dicopper oxide (Cu2O) (Pn-3m, cubic) by r²SCAN → ω_LO,max 670 1/cm
monazite lanthanum orthophosphate by r²SCAN → ω_LO,max 1162 1/cm
γ-phosphorus(V) nitride (Imm2, orthorhombic) by r²SCAN → ω_LO,max 1297 1/cm
In3LaS6 (P2_1/m, monoclinic) by r²SCAN → ω_LO,max 333 1/cm